{"compound": "RbCeS2Cl", "space_group": "P21/m", "method": "r²SCAN+rVV10", "calculated direct gap Eg^dir [eV]": 1.34}
{"compound": "4H-silicon carbide", "system": "Si vacancy next to Ge replacing Si (VSi–GeSi)", "method": "HSE", "remark": "Ge_Si–v_Si(0) can rearrange into a lower defect; Ge_Si–v_Si can rearrange into a lower defect; v_Si can rearrange into a lower defect", "binding energy Eb for p-type limit, EF = Ev (isolated defects minus complex) [eV]": -0.03, "binding energy Eb for neutral defects (isolated defects minus complex) [eV]": -0.03}
{"compound": "Ag2AlSnS4", "space_group": "I-4", "method": "r²SCAN", "total spin moment (SOC included) [μB per formula unit]": 0.98}
{"compound": "FeCo2Ni2Pt", "space_group": "Amm2", "system": "1 + 1 superlattice", "method": "GGA-PBEsol", "cell volume per atom [Å³/atom]": 11.4}
{"compound": "NiCO4", "space_group": "P21", "method": "r²SCAN+U", "VBM offset between the two spin channels [eV]": 0.01, "E_CBM(opposite spin) − E_CBM [eV]": 1.54}
{"compound": "CrP2O7", "space_group": "P21/c", "method": "r²SCAN+U", "energy above hull (E_hull) [meV atom⁻¹]": 23, "volumetric mass density [g/cm^3]": 3.08}
{"compound": "AgInSe2(110)/CuAlTe2(110) interface", "method": "r²SCAN+rVV10", "work of separation W_sep [J/m^2]": 1.04, "closest approach of atoms across the junction [Å]": 2.38, "interfacial dipole step Δ_dip [eV]": 0.11}
{"compound": "Ti4Mo", "space_group": "I4/m", "method": "r²SCAN", "mean net atomic charge of Ti from Bader analysis [e]": 0.51, "mean net atomic charge of Mo from Bader analysis [e]": -2.03}
{"compound": "Ca3Ti2O7(100)/CuBr(100) interface", "method": "r²SCAN+rVV10", "ideal work of separation [J/m^2]": 0.86, "d_min (film–substrate) [Å]": 1.85, "interface dipole (ID) [eV]": -2.08}
{"compound": "Ba2PN3", "space_group": "P-1", "system": "electron carriers", "method": "r²SCAN+SOC", "peak thermoelectric power factor per relaxation time at 300 K [×10¹⁰ W/(m K² s)]": 9.6, "peak thermoelectric power factor per relaxation time at 600 K [×10¹⁰ W/(m K² s)]": 28, "peak thermoelectric power factor per relaxation time at 900 K [×10¹⁰ W/(m K² s)]": 48}
{"compound": "YNiGe", "space_group": "P63/mmc", "method": "r²SCAN", "remark": "doubtful: it relaxed to a cell whose proportions differ from the given one's by over 8%", "cell volume per atom [Å³/atom]": 18.7}
{"compound": "Ga2GeO5", "space_group": "Pnnm", "system": "T/K = 600", "method": "r²SCAN", "median mean free path of heat-carrying phonons [nm]": 4.4, "median vg of heat-carrying phonons [km s⁻¹]": 3.1, "median phonon lifetime (heat-carrying modes) [ps]": 1.3}